| compound | symmetry | functional | remark | formation energy [eV/atom] | experimental value |
|---|---|---|---|---|---|
| V4KO10 | Cmcm | r²SCAN+D4 | - | -2.58 | - |
| MnSO4 | Cmcm | PET-OMATPES (a learned potential that was trained on r²SCAN), at its own relaxed structure and not DFT's | - | -1.74 | formation enthalpy -254.6 kcal/mol (298 K, evaluated from literature data) |
| PdHgRb2F6 | Fm-3m | r²SCAN | - | -2.14 | - |
| Ta2Zr4C5 | C2/m | MACE-MPA-0 (machine-learned potential) | - | -0.83 | - |
| CdSr2O2Br2 | C2/m | HSE | doubtful: it includes the strain energy of another functional's geometry | -2.17 | - |
| ThGe | Fm-3m | r²SCAN | - | -0.92 | - |
| Ga3Ca8 | P-1 | r²SCAN | - | -0.34 | - |
| ZnPbTe2 | P4/mmm | SOGGA | - | -0.12 | - |
| Rh2MnSr2 | Immm | r²SCAN | - | -0.28 | - |
| AuHf3C | Pm-3m | r²SCAN | - | -0.66 | - |
| InNaS2 | R-3m | r²SCAN | - | -1.11 | - |
| In3PAs2 | I-4m2 | PET-MAD-S 1.6 (machine-learned potential) | - | -0.37 | - |
| GaAlCu2Te4 | Pc | AM05 | doubtful: it includes the strain energy of another functional's geometry | -0.19 | - |
| BiGaTi5HfH2 | P4/mmm | GGA-PBEsol | - | -0.36 | - |
| VTa5CN5 | P3m1 | r²SCAN+SOC | - | -1.13 | - |
| Al3GaIn2P6 | C222 | PET-MAD-S 1.6 (machine-learned potential) | - | -0.56 | - |